Computed values

1. NbC (P-6m2): DFT (PBEsol) unit cell volume (2 atoms) 22.58 Å³
2. rocksalt BaO (Fm-3m): DFT (PBEsol) unit-cell volume 165.4 Å³, number of atoms in the cell 8, volume per atom 20.67 Å³
3. Sr2Mg3Pd2 (C2/m): DFT (r2SCAN) unit-cell volume (14 atoms) 352.8 Å³, volume per atom 25.20 Å³
4. Y2PtSe4 (P2_1/c): r2SCAN+rVV10 volume of the unit cell 332.4 Å³, number of formula units Z 2
5. SnSe (R-3m): vdW-DF-cx unit cell volume (hexagonal axes, Z = 6) 337.7 Å³
6. In2AlN2 (P2_1): DFT (r2SCAN) volume of the conventional unit cell 1245 Å³, number of formula units Z 16, volume per atom 15.56 Å³
7. CrRu (Pm-3m): DFT (PBEsol) volume of the conventional unit cell (Z = 1) 25.50 Å³
8. SnPb4Ge5 (R3m): DFT (r2SCAN) conventional cell volume (hexagonal axes) 939.3 Å³, number of formula units Z 3
9. FeNiCu2 (I-4m2): EAM (force field) unit cell volume (8 atoms) 93.31 Å³
10. BaSrHfZrO6 (I-4): MACE-MPA-0+D3(BJ) (machine-learned potential) unit cell volume 288.2 Å³, number of formula units Z 2
11. Pb4SnSe5 (C2/m): r2SCAN+rVV10 unit cell volume 570.5 Å³, number of atoms in the cell 20
12. Na2Au3In (R-3m): DFT (r2SCAN) conventional cell volume (hexagonal axes) 381.4 Å³, number of formula units Z 3
13. LiLaCu2P2 (P-3m1): AM05 cell volume V 93.75 Å³, number of formula units Z 1
14. Ir3Ga2Al (P4/mmm): r2SCAN+SOC unit cell volume 82.27 Å³, number of atoms in the cell 6
15. MoPdAg2 (P2_1/m): DFT (r2SCAN) volume of the conventional unit cell (Z = 20) 1303 Å³
16. Ir3Co4Rh (P4mm): SevenNet-0 (machine-learned potential) unit cell volume 100.7 Å³, number of atoms in the cell 8
17. Bi2Zr6O15 (P2_1): DFT (r2SCAN) volume of the conventional unit cell 594.3 Å³, number of atoms in the cell 46
18. ScInO3 (R32): SevenNet-l3i5 (machine-learned potential) cell volume (hexagonal axes, 30 atoms) 378.8 Å³
19. GdPtHg (P-62m): DFT (r2SCAN) conventional cell volume 197.4 Å³, number of formula units Z 3
20. B6P4SbAs (C222): MACE-MPA-0 (machine-learned potential) cell volume V (Z = 2) 313.7 Å³
21. Ti3InC2 (P63/mmc): DFT (PBEsol) volume of the unit cell (12 atoms) 156.9 Å³, volume per atom 13.07 Å³
22. ZrTa3Si4 (Pm): PET-OMat-S (machine-learned potential) volume of the conventional unit cell 127.2 Å³, number of atoms in the cell 8
23. Ga5Al3N3Sb5 (P3m1): SevenNet-0 (machine-learned potential) (remark: doubtful: it relaxed to a cell whose proportions differ from the given one's by over 8%) conventional cell volume 351.0 Å³, number of atoms in the cell 16
24. RbCeS2 (R-3m): DFT (r2SCAN) conventional cell volume (hexagonal axes) 361.8 Å³, number of formula units Z 3